DFT results

We ran r²SCAN+rVV10 on Ca4Te3 in R-3m and found that its DOS at the Fermi level (SOC included) is 0.14 per eV per atom.